Calculated properties

Q: What does PBEsol on HSE06 bands with spin–orbit coupling give for zinc blende SiGe (at 1.5 GPa)?
A: The one-third of the trace of the electron mobility tensor at room temperature is 950.4 cm²/Vs and the hole mobility at room temperature averaged over x, y and z is 1453 cm²/Vs.

Q: What does PBEsol on HSE06 bands with spin–orbit coupling give for 4H-SiC (P63mc)?
A: The one-third of the trace of the electron mobility tensor at room temperature is 1254 cm²/Vs, the in-plane (basal) electron mobility at room temperature is 1181 cm²/Vs, the μ_e along c at room temperature is 1402 cm²/Vs, the 300 K electron mobility averaged within the strain plane is 1291 cm²/Vs, the electron mobility μ_⊥ (perpendicular to the strained plane, T = 300 K) is 1181 cm²/Vs and the hole mobility at room temperature averaged over x, y and z is 127.6 cm²/Vs.
When it is measured, the electron mobility is 1000 cm²/(V s) (4H), the electron mobility is 1000 cm²/(V s) (4H, in the basal plane, 298 K, low doping), the electron mobility is 1000 cm²/(V s) (4H, along c) and the hole mobility is 115 cm²/(V s) (4H, 298 K, undoped).